DFT results

Q: What does HISS give for MnPdSrSiGe (C2) (remark: doubtful)?
A: The unit-cell volume (Z = 2) is 196.9 Å³.

Task: estimate the vdW-DF-cx result for Bi2Pd3Te2 (P3m1).
Answer: unit-cell volume (7 atoms) 162.5 Å³

Q: What does PBEsol give for AlFe2Ge (P4/mmm)?
A: The unit-cell volume is 45.34 Å³ and the number of atoms in the cell is 4.

Q: What does optB86b-vdW give for Ga3B2As5 (R3m)?
A: The unit-cell volume (hexagonal axes) is 581.0 Å³, the number of formula units Z is 3 and the volume per atom is 19.37 Å³.

Task: estimate the r²SCAN result for Cu2IO6 (C2/m).
Answer: unit-cell volume 218.5 Å³, number of atoms in the cell 18 and volume per atom 12.14 Å³

Q: What does PET-MAD-S 1.6 (machine-learned potential) give for Ti2Ge3C5 (P3m1)?
A: The unit-cell volume is 124.2 Å³ and the number of formula units Z is 1.

Task: estimate the r²SCAN result for GaPd2As (P21/c).
Answer: unit-cell volume 260.5 Å³ and number of formula units Z 4

Q: What does PBEsol give for PbSnTl2S3 (Cm)?
A: The unit-cell volume (14 atoms) is 370.2 Å³.

Q: What does PBE give for BaZn2 (Imma)?
A: The unit-cell volume (12 atoms) is 342.2 Å³ and the volume per atom is 28.52 Å³.

Task: estimate the PBEsol result for Ba3K6P4 (R3m).
Answer: unit-cell volume (hexagonal axes, Z = 3) 1244 Å³

Task: estimate the HISS result for ScYAs2O8 (I-4m2).
Answer: unit-cell volume (Z = 2) 291.9 Å³

Q: What does HSE06 give for CuPdCo (Imm2) (remark: doubtful: it relaxed to a cell whose proportions differ from the given one's by over 8%)?
A: The unit-cell volume is 80.50 Å³, the number of atoms in the cell is 6 and the volume per atom is 13.42 Å³.

Task: estimate the r²SCAN result for InTlTeS4 (I-4).
Answer: unit-cell volume 383.0 Å³ and number of formula units Z 2

Task: estimate the PET-OMAD-S (machine-learned potential) result for AlYLu2O6 (R-3).
Answer: unit-cell volume (hexagonal axes) 372.9 Å³, number of atoms in the cell 30 and volume per atom 12.43 Å³

Task: estimate the BEEF-vdW result for IrMo2Si3 (P4/mmm).
Answer: unit-cell volume 82.86 Å³ and number of formula units Z 1

Q: What does r²SCAN give for BaO (Amm2)?
A: The unit-cell volume (Z = 6) is 342.6 Å³ and the volume per atom is 28.55 Å³.

Q: What does r²SCAN give for PtCs2F4Cl2 (I4/mmm)?
A: The unit-cell volume is 413.6 Å³, the number of atoms in the cell is 18 and the volume per atom is 22.98 Å³.

Q: What does GFN1-xTB (tight binding) give for WS2 (P63/mmc)?
A: The unit-cell volume (Z = 2) is 102.5 Å³.

Task: estimate the HSE06 result for LiMnPd2O4 (Cccm).
Answer: unit-cell volume 365.1 Å³ and number of atoms in the cell 32

Task: estimate the LDA+U result for CaCdAsCl (R-3m).
Answer: unit-cell volume (hexagonal axes, 24 atoms) 553.0 Å³

Q: What does r2SCAN+D3(BJ) give for Cu2BeSiS4 (I-42m)?
A: The unit-cell volume is 261.1 Å³, the number of atoms in the cell is 16 and the volume per atom is 16.32 Å³.

Q: What does PET-OMAD-S (machine-learned potential) give for Cu2BeGeSe4 (I-42m)?
A: The unit-cell volume is 319.0 Å³ and the number of atoms in the cell is 16.

Q: What does r2SCAN+rVV10 give for HBr2 (P21/c)?
A: The unit-cell volume is 307.9 Å³ and the number of atoms in the cell is 12.

Task: estimate the r2SCAN+D4 result for AsI3 (Fdd2).
Answer: unit-cell volume (Z = 16) 2534 Å³ and volume per atom 39.60 Å³

Q: What does PET-MAD-S 1.6 (machine-learned potential) give for Sr2NCl (R-3m)?
A: The unit-cell volume (hexagonal axes, Z = 3) is 278.4 Å³.

Task: estimate the r2SCAN+rVV10 result for GaSCl (Pnma).
Answer: unit-cell volume 307.9 Å³ and number of formula units Z 4

Task: estimate the r²SCAN result for Au5Ir4 (I4/mmm).
Answer: unit-cell volume (Z = 2) 294.3 Å³ and volume per atom 16.35 Å³

Task: estimate the LAK result for Cr3Mo (Fm-3m).
Answer: unit-cell volume (16 atoms) 207.4 Å³ and volume per atom 12.96 Å³

Task: estimate the r²SCAN result for PbW17V4TaAs (I4mm).
Answer: unit-cell volume 783.8 Å³ and number of formula units Z 2

Task: estimate the r²SCAN result for Mg5Cd2Te7 (R3m).
Answer: unit-cell volume (hexagonal axes, 42 atoms) 1437 Å³

Q: What does r²SCAN give for ScMnLa2Se5 (Cmc21)?
A: The unit-cell volume is 890.6 Å³ and the number of formula units Z is 4.

Q: What does r²SCAN give for Al3V4 (I4/mmm)?
A: The unit-cell volume is 198.6 Å³, the number of atoms in the cell is 14 and the volume per atom is 14.19 Å³.